Calculated properties

## Sc2Be3C3 (P63/mmc)
PBE results
density: 3.32 g/cm³
energy above competing phases: -30 meV/atom
cohesive energy: 5.79 eV/atom
states at Fermi level: 0.05 per eV per atom

## Hg1 Pt1 S2 (#14)
r2SCAN+rVV10 results
density: 9.28 g/cm³
cohesive energy: 3.62 eV/atom

## Ag1 Na1 Se2 Sn1 (#164)
HSEsol results
density: 5.31 g/cm³
energy above competing phases: 146 meV/atom

## Ca3 F3 N1 (#221)
r2SCAN+rVV10 results
density: 2.94 g/cm³
energy above competing phases: 43 meV/atom
cohesive energy: 5.13 eV/atom

## S4 Si1 Zn2 (#7)
PBE results
density: 3.27 g/cm³
cohesive energy: 3.44 eV/atom

## Ag1 Cs1 Po1 (#63)
PBE results
density: 5.22 g/cm³
cohesive energy: 2.38 eV/atom

## CrSbO3 (R3m)
r2SCAN+U results
density: 5.88 g/cm³

## As1 Ca1 Na1 (#129)
r2SCAN+rVV10 results
density: 2.58 g/cm³
energy above competing phases: 130 meV/atom
cohesive energy: 3.05 eV/atom

## Na2SrPt3H9 (P-3m1)
r2SCAN results
density: 8.05 g/cm³
energy above competing phases: 46 meV/atom
cohesive energy: 3.27 eV/atom
states at Fermi level: 0.12 per eV per atom

## ordered Mg₀.₅Zn₀.₅O (#123)
r2SCAN+rVV10 results
density: 5.35 g/cm³
cohesive energy: 4.61 eV/atom

## WReB (Fmmm)
r2SCAN results
density: 17.78 g/cm³
energy above competing phases: 29 meV/atom
cohesive energy: 7.48 eV/atom
states at Fermi level: 0.56 per eV per atom

## Bi3 Na7 O10 (#5)
r2SCAN results
density: 5.94 g/cm³
energy above competing phases: 4 meV/atom
cohesive energy: 3.65 eV/atom